First-principles data

When NaK2SbCl6 (space group #14) is calculated with r2SCAN+rVV10, the chlorine 3p band centre (filled states only, valence band top at zero) is -2.10 eV.
We ran r2SCAN+rVV10 on the strontium silver bismuth chloride SrAgBiCl6 (space group #163) and found that its chlorine 3p band centre (filled states only, valence band top at zero) is -2.36 eV.
We ran r2SCAN+rVV10 on C7H8Cl2Pt (space group C2/c) and found that its chlorine 3p band centre (filled states only, valence band top at zero) is -1.61 eV.
We ran r2SCAN+U on KNa2UBr6 (space group R3) and found that its bromine 4p band centre (filled states only, valence band top at zero) is -3.22 eV.
We ran r2SCAN+rVV10 on PbH4Se (space group #63) and found that its selenium 4p band centre (filled states only, valence band top at zero) is -1.53 eV.
We ran r²SCAN on the thallium silver sulfide TlAg3S2 (space group #60) and found that its sulfur 3p band centre (filled states only, valence band top at zero) is -2.82 eV.
When TlSrMnI5 (space group C2/c) is calculated with r2SCAN+U+rVV10, the iodine 5p band centre (filled states only, valence band top at zero) is -1.14 eV.
We ran r²SCAN on the manganese uranium selenide MnUSe3 (space group #63) and found that its selenium 4p band centre (filled states only, valence band top at zero) is -2.91 eV.
When Pb2TeSe (space group #166) is calculated with r2SCAN+rVV10, the tellurium 5p band centre (filled states only, valence band top at zero) is -2.07 eV, the 4p-projected electron count per Se site in the occupied bands is 4.6 and the selenium 4p band centre (filled states only, valence band top at zero) is -2.41 eV.
When CuPt-ordered Ga2AsP (space group #160) is calculated with r²SCAN, the arsenic 4p band centre (filled states only, valence band top at zero) is -3.00 eV, the 3p-projected electron count per P site in the occupied bands is 3.7 and the phosphorus 3p band centre (filled states only, valence band top at zero) is -3.33 eV.
When the lanthanum copper zinc arsenide LaCuZnAs2 (space group #156) is calculated with r²SCAN, the zinc 3d band centre (filled states only, valence band top at zero) is -7.78 eV, the 4s-projected electron count per As site in the occupied bands is 1.6, the arsenic 4s band centre (filled states only, valence band top at zero) is -11.28 eV, the 4p-projected electron count per As site in the occupied bands is 4.2 and the arsenic 4p band centre (filled states only, valence band top at zero) is -3.14 eV.
We ran r²SCAN on ScAuBaSe2S (space group #63) and found that its selenium 4p band centre (filled states only, valence band top at zero) is -2.75 eV, its 3p-projected electron count per S site in the occupied bands is 5.0 and its sulfur 3p band centre (filled states only, valence band top at zero) is -3.38 eV.